Simulation summary

## Sc5NbZn4 (P4/mmm)
r²SCAN results
unit-cell volume (Z = 1): 188.9 Å³

## Sr4Rh2Au2CN (I4/mmm)
r²SCAN results
unit-cell volume: 447.6 Å³
number of formula units Z: 2

## HfAg5 (P4/mmm)
HSE results
unit-cell volume (6 atoms): 110.5 Å³

## HfZrTi2Se8 (Pm)
MACE-MPA-0+D3(BJ) (machine-learned potential) results
unit-cell volume: 254.9 Å³
number of atoms in the cell: 12
volume per atom: 21.24 Å³

## ReRu (Pm-3m)
SevenNet-l3i5 (machine-learned potential) results
unit-cell volume (Z = 1): 28.78 Å³

## Ti5Ge3 (P6_3/mcm)
r²SCAN results
unit-cell volume: 256.3 Å³
number of atoms in the cell: 16

## Cs4CrAgAs2 (Imm2)
r²SCAN results
unit-cell volume: 1195 Å³
number of formula units Z: 4
volume per atom: 37.33 Å³

## BAl3SbAs3 (P3m1)
r²SCAN results
unit-cell volume (8 atoms): 177.7 Å³

## CsYSe4 (P4/nbm)
r²SCAN results
unit-cell volume (12 atoms): 358.0 Å³

## Sr2ZnNAs (P2_1/m)
GGA-PBEsol results
unit-cell volume (10 atoms): 220.0 Å³

## NaPuF5 (P-1)
r2SCAN+U results
unit-cell volume: 195.7 Å³
number of atoms in the cell: 14

## BaTiTa2O8 (C2/m)
r²SCAN results
unit-cell volume (24 atoms): 400.0 Å³

## Mn2FeNi (P4/mmm)
MEAM (force field) results
unit-cell volume: 47.77 Å³
number of atoms in the cell: 4

## MgLi2SiS4 (Pmn2_1)
PET-OMat-S (machine-learned potential) results
unit-cell volume (Z = 2): 327.5 Å³

## Ta2Nb2Mo2C3 (C2/m)
GGA-PBEsol results
unit-cell volume (Z = 2): 238.0 Å³
volume per atom: 13.22 Å³

## CaAuO2 (C2/m)
r²SCAN results
unit-cell volume (16 atoms): 224.8 Å³